| Compound | Space group | Functional | Result |
|---|---|---|---|
| Ir2Sr | P6_3/mmc | DFT (r2SCAN) | DOS at EF with SOC 0.86 per eV per atom |
| GaSc4Te3 | P2/c | DFT (r2SCAN) | DOS at EF with SOC 0.37 per eV per atom |
| AuCu3-type Sn3Pr | - | DFT (r2SCAN) | DOS at EF with SOC 0.65 per eV per atom |
| IrRh3Nb4 | Pmmm | DFT (r2SCAN) | DOS at EF with SOC 0.79 per eV per atom; cohesive energy per atom with spin-orbit coupling (SOC) 6.43 eV per atom |
| Ni5Pt | Cm | DFT (r2SCAN) | DOS at EF with SOC 1.20 per eV per atom; cohesive energy per atom with spin-orbit coupling (SOC) 4.64 eV per atom |
| Bi4Au3PdBa2 | P-4m2 | r²SCAN+rVV10 | DOS at EF with SOC 0.29 per eV per atom |
| LaRuSn | Pnma | DFT (r2SCAN) | DOS at EF with SOC 0.62 per eV per atom |
| PtPdRhW | P4mm | DFT (r2SCAN) | DOS at EF with SOC 0.72 per eV per atom |
| Ga2Au2HfLa | P-6m2 | DFT (r2SCAN) | DOS at EF with SOC 0.49 per eV per atom |
| AuRbBr5 | C2/c | r²SCAN+rVV10 | DOS at EF with SOC 0.05 per eV per atom |
| BiGa2Sr | P2_1/m | r²SCAN+rVV10 | DOS at EF with SOC 0.41 per eV per atom |
| Zr5Te6 | P-3m1 | r²SCAN+rVV10 | DOS at EF with SOC 0.49 per eV per atom |
| Pt2ZrHf2 | P4/mbm | DFT (r2SCAN) | DOS at EF with SOC 0.89 per eV per atom; cohesive energy per atom with spin-orbit coupling (SOC) 6.52 eV per atom |
| AuTiB | Cmcm | DFT (r2SCAN) | DOS at EF with SOC 0.36 per eV per atom |
| ScAu4In | C2/m | DFT (r2SCAN) | DOS at EF with SOC 0.33 per eV per atom |
| Ca6Au2S | P21/c | DFT (r2SCAN) | DOS at EF with SOC 0.63 per eV per atom |
| BiHf4AsP2 | P-6m2 | DFT (r2SCAN) | DOS at EF with SOC 0.19 per eV per atom |
| Ru3Hf3Ge2Si | P-62m | DFT (r2SCAN) | DOS at EF with SOC 0.38 per eV per atom |
| Pt2Y5O12 | C2/m | DFT (r2SCAN) | DOS at EF with SOC 0.42 per eV per atom; cohesive energy per atom with spin-orbit coupling (SOC) 6.22 eV per atom |
| ZnAu2AgMg2Sc2 | P-4m2 | DFT (r2SCAN) | DOS at EF with SOC 0.52 per eV per atom |
| Al2CuIr2CrV2 | P-4m2 | DFT (r2SCAN) | DOS at EF with SOC 0.41 per eV per atom; cohesive energy per atom with spin-orbit coupling (SOC) 5.11 eV per atom |
| Co4UB | P6/mmm | DFT (r2SCAN) | DOS at EF with SOC 1.04 per eV per atom |
| GaZn2Ir4Mg | P4/mmm | DFT (r2SCAN) | DOS at EF with SOC 0.47 per eV per atom |
| Zr2Hf2C3 | C2/m | DFT (r2SCAN) | DOS at EF with SOC 0.32 per eV per atom; cohesive energy per atom with spin-orbit coupling (SOC) 7.53 eV per atom |